DFT results

Compound, Space group, System, Theory, Remark, Result
orthorhombic Ce2CsS4, Pnma, -, r2SCAN+rVV10, -, DOS at EF 1.60 per eV per atom
orthorhombic Au6Pd5Fe, Immm, -, r²SCAN, -, plasma energy ħω_p 4.94 eV; Fermi velocity vF (rms) 5.39 ×10⁵ m/s; λ × ρ0 13.4 ×10⁻¹⁶ Ω m²; lowest free-carrier plasma energy 4.82 eV; largest principal plasma frequency 5.13 eV; product of resistivity and electron mean free path along the most favourable axis 12.2 ×10⁻¹⁶ Ω m²
tetragonal Rh2NiLu3, P4/mmm, -, r²SCAN, -, PDOS(EF) of lutetium 5d orbitals per eV per atom of Lu 0.34; PDOS(EF) of lutetium 4f orbitals per eV per atom of Lu 0.002; PDOS(EF) of nickel 3d orbitals per eV per atom of Ni 0.46; PDOS(EF) of rhodium 4d orbitals per eV per atom of Rh 0.31
PbBi2Te4 homobilayer, -, -, r2SCAN+rVV10, -, perpendicular interlayer spring constant per unit area (k⊥) 29.5 GPa/nm; tangential interface stiffness (Kt) 17.3 GPa/nm; interlayer gap measured between outermost atom centers 2.94 Å
monoclinic PdLa2S5, P2_1/c, -, r2SCAN+rVV10, -, volumetric mass density 5.19 g cm⁻³; energy above the convex hull of competing phases 49 meV per atom; cohesive energy (E_coh) 5.24 eV atom⁻¹
D019 SnTi3, -, "Au_Sn, 1-in-6 replacement", r2SCAN+SOC, -, substitution energy 0.26 eV
PdAuZnGa, F-43m, -, r²SCAN, -, calculated Eg (with SOC) 0.00 eV
monoclinic Ru2NaCsO8, C2/m, -, HSE, -, calculated Eg^dir 1.59 eV
monoclinic ScY2CaAs4, P2/m, -, r²SCAN, -, 44 component of the elastic stiffness tensor in Voigt notation 55.7 GPa; 55 component of the elastic stiffness tensor in Voigt notation 54.1 GPa; 66 component of the elastic stiffness tensor in Voigt notation 39.9 GPa; 15 component of the elastic stiffness tensor in Voigt notation -19.5 GPa; 25 component of the elastic stiffness tensor in Voigt notation 19.6 GPa; 35 component of the elastic stiffness tensor in Voigt notation -0.9 GPa
monoclinic TcNa3N3, P2_1/c, -, r²SCAN, -, average Na Bader charge 0.85 e; average Tc Bader charge 1.63 e; average N Bader charge -1.40 e
tetragonal ordered ZnSe0.2S0.8, I-4m2, "Se_Zn, 4e site at (0, 0, 0.2), most favorable growth conditions for the defect", r2SCAN with HSE06 band edges, -, formation energy ΔEf with the Fermi level at the center of the bandgap 2.06 eV
trigonal MnZnSrF6, P312, T = 300 K, r2SCAN+U, -, lattice thermal conductivity (κl) along [100] 2.9 W/mK; lattice thermal conductivity along [010] 2.9 W/mK; κ_lat (c axis) 2.5 W/mK
tetragonal SnCrSr2O6, P4/mmm, -, r2SCAN+U, -, 11 component of the elastic stiffness tensor in Voigt notation 215 GPa; 12 component of the elastic stiffness tensor in Voigt notation 210 GPa; 13 component of the elastic stiffness tensor in Voigt notation 97.5 GPa; 33 component of the elastic stiffness tensor in Voigt notation 334 GPa; 44 component of the elastic stiffness tensor in Voigt notation 102 GPa; 66 component of the elastic stiffness tensor in Voigt notation 106 GPa
tetragonal Pd8Se, I4/mmm, -, r²SCAN, has imaginary modes; without LO-TO splitting, highest Γ-point phonon frequency 189 1/cm
tetragonal ordered AlP0.5As0.5, P-4m2, under uniaxial strain of -1.2% in the [001] direction, r2SCANh, -, calculated minimum vertical band gap 2.201 eV
In4AuNi2, -, "thin film exposing the (10-11) face, ≈7-Å-thick layer, indices in the ordered crystal's lattice basis", r²SCAN, -, electronic density of states near the Fermi level (within about 0.2 eV) 0.544 states/eV per atom
monoclinic TiInZnF6, C2/c, -, r2SCAN+U, -, electron effective mass me* at 3° from a 45 m0
monoclinic Mo2TaSe6, C2/m, -, r2SCAN+rVV10, -, L* (CIELAB colour) 66; a* value -1; CIE b* -2; CIELAB chroma C* 2
tetragonal NbRb2I5Cl, I4mm, -, r2SCAN+rVV10, -, V/N 39.0 Å³ per atom
tetragonal Al4ZnAg3Ca2, P-4m2, -, r²SCAN, -, spectral width of the hyperbolic regime 0.00 eV; average interband dielectric loss factor ε″ over the 800–2500 nm band 25
Dy2Ru2O7, Fd-3m, -, r²SCAN, -, density of states effective mass for electrons 1.2 m0; effective density of states in the conduction band at 300 K 3.2e+19 cm⁻³; energy separation to the next conduction band of the same spin 0.26 eV; effective mass of holes 2.1 m0; valence-band density-of-states effective mass 1.9 m0; hole effective density of states (Nv) at 300 K 6.8e+19 cm⁻³
tetragonal AlInAs2(100) [zincblende (110)]/CdSb-type ZnAs(001) stack, -, -, r2SCAN+rVV10, -, ideal work of separation (W_sep) 0.911 J m⁻²; shortest nearest-neighbor distance across the interface 2.43 Å; interface dipole 0.112 eV
orthorhombic ordered Cs0.5Rb0.5Se, Pmc2_1, fixed CsRbTe2 cell, DD-RSH-CAM, -, calculated Eg 3.44 eV
chalcopyrite GaAgSe2, -, V_Ga, HSE, further charges may be stable, trap level Et − Ev (2-/3-) 1.10 eV; trap depth Ec − Et (2-/3-) 0.34 eV